| compound | symmetry | system | functional | remark | result |
|---|---|---|---|---|---|
| AgSnAsTe3 | P21/m | electrons | r2SCAN + SOC | The undoped crystal's own electrons and holes change the coefficient by 10 μV/K or more up to 10¹⁹ per cm³ at 600 K and up to 10²⁰ at 900 K, and the second set's often at heavier doping and lower temperature too. Those values hang on the gap, and on giving electrons and holes the same relaxation time. r2SCAN usually makes a gap too narrow. HSE06 gives these bands a gap of 0.54 eV | Seebeck coefficient at 600 K and a carrier concentration of 1e+18 cm⁻³ -149 μV/K; Seebeck coefficient at 600 K and a carrier concentration of 1e+19 cm⁻³ -329 μV/K; Seebeck coefficient at 600 K and a carrier concentration of 1e+20 cm⁻³ -222 μV/K; Seebeck coefficient at 600 K and a carrier concentration of 1e+21 cm⁻³ -78 μV/K |
| clinopyroxene ZnSiO3 | - | holes | HSE06 + SOC | - | Seebeck coefficient at 600 K and a carrier concentration of 1e+18 cm⁻³ 816 μV/K; Seebeck coefficient at 600 K and a carrier concentration of 1e+19 cm⁻³ 618 μV/K; Seebeck coefficient at 600 K and a carrier concentration of 1e+20 cm⁻³ 421 μV/K; Seebeck coefficient at 600 K and a carrier concentration of 1e+21 cm⁻³ 230 μV/K |
| Cu3PO4 | #164 | electrons in the conduction band | r2SCAN + SOC | The undoped crystal's own electrons and holes change the coefficient by 10 μV/K or more up to 10¹⁸ per cm³ at 600 K and up to 10¹⁹ at 900 K, and the second set's often at heavier doping and lower temperature too. Those values hang on the gap, and on giving electrons and holes the same relaxation time. r2SCAN usually makes a gap too narrow. HSE06 gives these bands a gap of 1.96 eV | Seebeck coefficient at 600 K and a carrier concentration of 1e+18 cm⁻³ -564 μV/K; Seebeck coefficient at 600 K and a carrier concentration of 1e+19 cm⁻³ -426 μV/K; Seebeck coefficient at 600 K and a carrier concentration of 1e+20 cm⁻³ -234 μV/K; Seebeck coefficient at 600 K and a carrier concentration of 1e+21 cm⁻³ -65 μV/K |
| In2Cu2SiS6 | #9 | electrons in the conduction band | r2SCAN + SOC | The undoped crystal's own electrons and holes change the coefficient by 10 μV/K or more up to 10¹⁸ per cm³ at 900 K, and the second set's often at heavier doping and lower temperature too. Those values hang on the gap, and on giving electrons and holes the same relaxation time. r2SCAN usually makes a gap too narrow. HSE06 gives these bands a gap of 1.69 eV | Seebeck coefficient at 600 K and a carrier concentration of 1e+18 cm⁻³ -396 μV/K; Seebeck coefficient at 600 K and a carrier concentration of 1e+19 cm⁻³ -208 μV/K; Seebeck coefficient at 600 K and a carrier concentration of 1e+20 cm⁻³ -73 μV/K |
| GeAsTe3 | #162 | electrons in the conduction band | r2SCAN + SOC | The undoped crystal's own electrons and holes change the coefficient by 10 μV/K or more up to 10¹⁸ per cm³ at 600 K and up to 10¹⁹ at 900 K, and the second set's often at heavier doping and lower temperature too. Those values hang on the gap, and on giving electrons and holes the same relaxation time. r2SCAN usually makes a gap too narrow. HSE06 gives these bands a gap of 0.53 eV | Seebeck coefficient at 600 K and a carrier concentration of 1e+18 cm⁻³ -254 μV/K; Seebeck coefficient at 600 K and a carrier concentration of 1e+19 cm⁻³ -251 μV/K; Seebeck coefficient at 600 K and a carrier concentration of 1e+20 cm⁻³ -134 μV/K; Seebeck coefficient at 600 K and a carrier concentration of 1e+21 cm⁻³ -68 μV/K |
| magnesium niobium oxide MgNb2O4 | #57 | electrons in the conduction band | HSE06 + SOC | - | Seebeck coefficient at 600 K and a carrier concentration of 1e+18 cm⁻³ -719 μV/K; Seebeck coefficient at 600 K and a carrier concentration of 1e+19 cm⁻³ -520 μV/K; Seebeck coefficient at 600 K and a carrier concentration of 1e+20 cm⁻³ -324 μV/K; Seebeck coefficient at 600 K and a carrier concentration of 1e+21 cm⁻³ -141 μV/K |
| Cd2TeSe | #156 | holes | r2SCAN + SOC | The undoped crystal's own electrons and holes change the coefficient by 10 μV/K or more up to 10¹⁸ per cm³ at 600 K and up to 10¹⁹ at 900 K, and the second set's often at heavier doping and lower temperature too. Those values, of which some even have their sign reversed, hang on the gap, and on giving electrons and holes the same relaxation time. r2SCAN usually makes a gap too narrow. HSE06 gives these bands a gap of 0.78 eV | Seebeck coefficient at 600 K and a carrier concentration of 1e+18 cm⁻³ 441 μV/K; Seebeck coefficient at 600 K and a carrier concentration of 1e+19 cm⁻³ 318 μV/K; Seebeck coefficient at 600 K and a carrier concentration of 1e+20 cm⁻³ 151 μV/K; Seebeck coefficient at 600 K and a carrier concentration of 1e+21 cm⁻³ 53 μV/K |
| LiAlPO5H | #2 | holes | r2SCAN + SOC | - | Seebeck coefficient at 600 K and a carrier concentration of 1e+18 cm⁻³ 796 μV/K; Seebeck coefficient at 600 K and a carrier concentration of 1e+19 cm⁻³ 598 μV/K; Seebeck coefficient at 600 K and a carrier concentration of 1e+20 cm⁻³ 400 μV/K; Seebeck coefficient at 600 K and a carrier concentration of 1e+21 cm⁻³ 202 μV/K |
| SbAsS3 | #62 | holes | r2SCAN + SOC | - | Seebeck coefficient at 600 K and a carrier concentration of 1e+18 cm⁻³ 704 μV/K; Seebeck coefficient at 600 K and a carrier concentration of 1e+19 cm⁻³ 506 μV/K; Seebeck coefficient at 600 K and a carrier concentration of 1e+20 cm⁻³ 310 μV/K; Seebeck coefficient at 600 K and a carrier concentration of 1e+21 cm⁻³ 127 μV/K |
| spinel Rh2ZnO4 | - | holes | r2SCAN + SOC | The undoped crystal's own electrons and holes change the coefficient by 10 μV/K or more up to 10¹⁸ per cm³ at 900 K, and the second set's often at heavier doping and lower temperature too. Those values hang on the gap, and on giving electrons and holes the same relaxation time. r2SCAN usually makes a gap too narrow. HSE06 gives these bands a gap of 2.92 eV | Seebeck coefficient at 600 K and a carrier concentration of 1e+18 cm⁻³ 868 μV/K; Seebeck coefficient at 600 K and a carrier concentration of 1e+19 cm⁻³ 670 μV/K; Seebeck coefficient at 600 K and a carrier concentration of 1e+20 cm⁻³ 472 μV/K; Seebeck coefficient at 600 K and a carrier concentration of 1e+21 cm⁻³ 276 μV/K |
| Ge2As2Te5 | #164 | electrons in the conduction band | HSE06 + SOC | - | Seebeck coefficient at 600 K and a carrier concentration of 1e+18 cm⁻³ -144 μV/K; Seebeck coefficient at 600 K and a carrier concentration of 1e+19 cm⁻³ -349 μV/K; Seebeck coefficient at 600 K and a carrier concentration of 1e+20 cm⁻³ -195 μV/K; Seebeck coefficient at 600 K and a carrier concentration of 1e+21 cm⁻³ -95 μV/K |
| SnGe4Te4Se | R3m | electrons | r2SCAN + SOC | The undoped crystal's own electrons and holes change the coefficient by 10 μV/K or more up to 10¹⁸ per cm³ at 600 K and up to 10¹⁹ at 900 K, and the second set's often at heavier doping and lower temperature too. Those values hang on the gap, and on giving electrons and holes the same relaxation time. r2SCAN usually makes a gap too narrow. HSE06 gives these bands a gap of 0.61 eV | Seebeck coefficient at 600 K and a carrier concentration of 1e+18 cm⁻³ -364 μV/K; Seebeck coefficient at 600 K and a carrier concentration of 1e+19 cm⁻³ -355 μV/K; Seebeck coefficient at 600 K and a carrier concentration of 1e+20 cm⁻³ -194 μV/K; Seebeck coefficient at 600 K and a carrier concentration of 1e+21 cm⁻³ -101 μV/K |